Simulation summary

With RPA, we obtain for B20 PtAl (on the r2SCAN structure) an energy of cohesion of 5.50 eV/atom.